When LaCa2SiP [P4mm] is calculated with DFT-PBEsol, the cell volume (5 atoms) is 157.3 Å³.
When Ni7Cu2 [P-31m] is calculated with DFT-r2SCAN, the conventional cell volume is 96.21 Å³, the number of atoms in the cell is 9 and the volume per atom is 10.69 Å³.